Simulation summary

Calculations on a sheet of α-MgCl2 (R-3m) (4 layers) with PBEsol+D3 yield a m_h* (harmonic average over directions) of 6.608 m₀.
With r2SCAN+D3(BJ), we obtain for Hf2SnS5Se (P3m1, no. 156) (+1.5% biaxial strain in the (0001) plane) a m_h* (harmonic average over directions) of 0.350 m₀, a strain energy of 5.135 meV atom⁻¹ and an average in-plane stress (tensile positive) of 2.420 GPa.
With PBEsol+D3, we obtain for Na2SbO3F (I4mm) a m_h* (harmonic average over directions) of 1.384 m₀, a Hill-averaged shear modulus G_H of 33.87 GPa, a VRH Young's modulus of 89.59 GPa, a second-order elastic constant C11 of 162.1 GPa and a second-order elastic constant C12 of 62.53 GPa.
Calculations on Sc2In2As3F3 (C2) with DFT (r2SCAN) (remark: doubtful) yield a m_h* (harmonic average over directions) of 1.272 m₀.
Calculations on YLiO2 (P63/mmc) with DFT (PBEsol) yield a m_h* (harmonic average over directions) of 1.320 m₀, a second-order elastic constant C11 of 190.8 GPa, a second-order elastic constant C12 of 62.25 GPa, a second-order elastic constant C13 of 48.10 GPa and a second-order elastic constant C33 of 226.0 GPa.
Calculations on C4H4GaI3N2 (P-1, no. 2) (+0.8% biaxial strain in the (001) plane) with r2SCAN+D3(BJ) (remark: doubtful) yield a m_h* (harmonic average over directions) of 2.171 m₀.
Calculations on ordered Pb3Mo0.5W1.5O9 (R3, no. 146) (on the lattice of Ba6MoW3O18) with DFT (r2SCAN) yield a m_h* (harmonic average over directions) of 1.056 m₀.
Calculations on C10H4F3NO2S (P21/c, no. 14) (at 6 GPa) with DFT (LDA) (remark: doubtful) yield a m_h* (harmonic average over directions) of 4.328 m₀.
With DFT (r2SCAN), we obtain for InAlBAs3 (Pmn21, no. 31) a m_h* (harmonic average over directions) of 0.156 m₀, a Hill-averaged shear modulus G_H of 48.15 GPa, a VRH Young's modulus of 119.9 GPa, a ν_H of 0.245 and a hardness (Vickers, empirical estimate) of 7.271 GPa.
With DFT (LDA), we obtain for NaAlP2S6 (C2, no. 5) (remark: doubtful) a m_h* (harmonic average over directions) of 1.268 m₀.
With MN12-L, we obtain for B2CSe (I-42d, no. 122) a m_h* (harmonic average over directions) of 0.334 m₀.
Calculations on Hf2Ni2AlAs (I-42d) (+2% uniaxial strain along [001], other dimensions held) with r2SCAN+rVV10 (remark: doubtful) yield a m_h* (harmonic average over directions) of 0.648 m₀.